{"compound": "CdLi2O4Si", "space_group": "No. 62", "system": "300 K", "method": "r2SCAN", "median speed (heat carriers along the worst direction) [km/s]": 1.9, "median lifetime (heat carriers along the worst direction) [ps]": 35}